{"formula": "GdPdBi", "case": "(110)-oriented slab, ca. 12 Å thick, outermost gadolinium exchanged for lanthanum", "xc": "HSE06", "calculated band gap [eV]": 0.00}
{"formula": "Ag2HgSiSe3S", "sg": "Cm", "xc": "HSE06+D3", "calculated band gap [eV]": 1.17}
{"formula": "YHSSe", "sg": "P21/m", "xc": "HSE06", "calculated band gap [eV]": 2.60}
{"formula": "ordered TiTa0.5Nb0.5N2", "sg": "I4/mmm", "case": "(100)-oriented surface, 10.8 Å slab", "xc": "PBEsol", "calculated band gap [eV]": 0.00}
{"formula": "ordered Ca2SiSe3.5S0.5", "sg": "Pm", "xc": "vdW-DF", "calculated band gap [eV]": 2.49}
{"formula": "CrF2", "sg": "P21/c", "xc": "r2SCAN+U", "calculated band gap [eV]": 1.97}
{"formula": "Cu8Au3", "sg": "C2/m", "xc": "r²SCAN", "calculated band gap [eV]": 0.00}
{"formula": "Bi2(SO4)3", "sg": "C2/c", "xc": "HSE06", "calculated band gap [eV]": 6.02}